DFT results

Ag2O4SiZn (Pc, #7) / r2SCAN / shear modulus 18 GPa / Young's modulus 52 GPa
CuNi12Pt3 (P4/mmm, #123) / r2SCAN / plasma frequency 5.12 eV / rms Fermi velocity 3.21 ×10⁵ m/s / resistivity times mean free path 8.60 ×10⁻¹⁶ Ω m² / lowest plasma frequency 4.73 eV / highest plasma frequency 5.30 eV / resistivity times mean free path along best axis 7.61 ×10⁻¹⁶ Ω m²
Fdd2 Ag2O3(010) on Fm-3m K2Pt(111) / r2SCAN+rVV10 with HSE06 band edges / valence offset (film less substrate) -1.04 eV / conduction offset (film less substrate) -1.16 eV
Rb2VBr4 (I4/mmm) / r2SCAN+U+rVV10 / electron effective mass 1.50 m_e
lead-tin yellow type I (O4Pb2Sn) (P4_2/mbc, #135) / r2SCAN / calculated least direct gap with spin-orbit coupling 2.61 eV
Fe4Pd3Pt2 (Imm2, #44) / r2SCAN / formation energy -0.18 eV/atom
Cl4FRb2V (P4/mmm, #123) / HSE06 / calculated least direct gap 3.23 eV
cotunnite HfO2 (Pnma) / Boltzmann equation in r2SCAN / share of the lattice thermal conductivity that is tunnelling between modes at 300 K by the Boltzmann equation in r2SCAN 6.00 % / ratio of the best direction's lattice thermal conductivity to the worst's at 300 K by the Boltzmann equation in r2SCAN 1.40 / lattice thermal conductivity in its worst direction at 300 K by the Boltzmann equation in r2SCAN 6.24 W/(m K) / mean width of the phonons, as a share of their frequency, at 300 K by the Boltzmann equation in r2SCAN 2.10 % / mean lattice thermal conductivity in r2SCAN at 300 K 7.64 W/(m K) [measured: HfO2 (phase not stated): thermal conductivity 1.14 W/(m K) (298 to 698 K)]
PSc2Si (Cmcm, #63) / r2SCAN / shear modulus 67.6 GPa / Young's modulus 166 GPa / Poisson ratio 0.22 / density 3.33 g/cm³ / hydrostatic bulk modulus 100 GPa / universal anisotropy index 0.46
Ga2LaTi2 (I4/mmm, #139) / HSE06 (remark: doubtful) / lowest optical phonon at the zone centre (negative if imaginary) 105.7 cm⁻¹
film of fcc Au(111) on cubic PbSe(111) / r2SCAN+rVV10 (remark: this method failed a lab check: work of separation) / work of separation 0.64 J/m²
C30H32N2O2S2Si2 (P-1, #2) / r2SCAN + SOC / valence spin splitting 0.00 meV / valence spin splitting coefficient α 0.00 eV Å / conduction spin splitting 0.00 meV / conduction spin splitting coefficient α 0.00 eV Å